| formula | space group | method | plasma energy ħω_p [eV] | √⟨v_F²⟩ [×10⁵ m/s] | ρ0λ product [×10⁻¹⁶ Ω m²] | lowest plasma frequency ωp [eV] | largest principal plasma frequency [eV] | ρλ product along the best axis [×10⁻¹⁶ Ω m²] |
|---|---|---|---|---|---|---|---|---|
| tetragonal NiPt₄Cu₄ | I4/mmm, No. 139 | DFT (r2SCAN) | 3.98 | 3.37 | 12.3 | 3.97 | 4.01 | 11.9 |
| monoclinic Cu₃SnSe₃S | Cm, No. 8 | DFT (r2SCAN) | 2.91 | 3.84 | 23.4 | 2.89 | 2.95 | 23.1 |